tetragonal Ir<sub>3</sub>MgLa<sub>2</sub>P<sub>4</sub> (P-4m2) by DFT-r2SCAN => CIELAB lightness 67, color coordinate a* 1, b* value 1, colour coordinate C* (CIELAB) 1
rhombohedral SnCu<sub>4</sub>As<sub>10</sub> (R3m) by DFT-r2SCAN => minimum optical phonon frequency ω<sub>min</sub> at the Γ point (imaginary modes negative) 36.43 1/cm
orthorhombic Bi<sub>2</sub>Pd<sub>4</sub>InSb (Imm2) by r2SCAN+SOC (remark: doubtful: it includes the strain energy of another functional's geometry) => energy of mixing ΔE<sub>mix</sub> (reference states: InPd<sub>4</sub>Sb<sub>3</sub> and InPd<sub>4</sub>Bi<sub>3</sub>, both in space group Imm2) -1.030 meV atom⁻¹
hexagonal ZnSrOSe (P6<sub>3</sub>mc) by DFT-r2SCAN => Raman shift of the strongest line 167 1/cm, percentage contribution of the strongest mode to the total integrated Raman intensity 26, Raman scattering efficiency of the most intense mode 80 ×10⁻⁹ per cm per sr, total Raman scattering efficiency S 300 ×10⁻⁹ per cm per sr, average electronic dielectric constant 4.80
orthorhombic CoFe<sub>14</sub>Mn (Cmmm) by DFT-r2SCAN => magnetic polarization J 2.62 T, spin polarization at the Fermi level -58 %
SrGa3Si (I4mm) by HISS => calculated energy band gap 0.00 eV
monoclinic ZrO2 (P21/c), Ga on Zr's site next to Ta on Zr's site by DFT-HSE06 => pair binding energy for Ga<sub>Zr</sub> (q = 0) + Ta<sub>Zr</sub> (q = +1) -> (Ga<sub>Zr</sub>-Ta<sub>Zr</sub>) (q = +1) (positive means attraction) 0.13 eV, pair binding energy for Ga<sub>Zr</sub> (q = -1) + Ta<sub>Zr</sub> (q = +1) -> (Ga<sub>Zr</sub>-Ta<sub>Zr</sub>) (q = 0) (positive means attraction) 0.36 eV, pair binding energy for Ga<sub>Zr</sub> (q = -1) + Ta<sub>Zr</sub> (q = 0) -> (Ga<sub>Zr</sub>-Ta<sub>Zr</sub>) (q = -1) (positive means attraction) 0.12 eV
trigonal Ti<sub>6</sub>O (P-31m) by DFT-r2SCAN => T<sub>c</sub> using a Morel–Anderson pseudopotential μ* of 0.10 1.0 K, T<sub>c</sub> using a Morel–Anderson pseudopotential μ* of 0.16 0.15 K
rhombohedral BaAs<sub>2</sub>B<sub>2</sub>O<sub>7</sub> (R32) by DFT-r2SCAN => minimum optical phonon frequency ω<sub>min</sub> at the Γ point (imaginary modes negative) 60.48 1/cm, average κ<sub>L</sub> at 300 K 2.593 W/m·K, κ<sub>lat</sub> ⊥ c at 300 K 3.450 W/m·K, Tr(κ<sub>L</sub>)/3 at 300 K with zero isotopic mass variance 2.593 W/m·K
aragonite-type praseodymium orthoborate, electrons as charge carriers by r2SCAN with spin–orbit coupling => S (900 K, doping 1e+18 cm⁻³) -776 μV K⁻¹, S (900 K, doping 1e+19 cm⁻³) -578 μV K⁻¹, S (900 K, doping 1e+20 cm⁻³) -380 μV K⁻¹, S (900 K, doping 1e+21 cm⁻³) -184 μV K⁻¹
(001) tetragonal MnMgSe<sub>2</sub> surface (P-4m2), top layer a half layer of Mn, then Se, from the bulk band edges by r2SCAN+rVV10 => surface ionization potential 5.78 eV
Rb3MnH5 (I4/mcm) by r2SCAN shifted to the HSE06 gap => n<sub>o</sub>(589 nm) 1.70, n<sub>c</sub>(589 nm) 1.71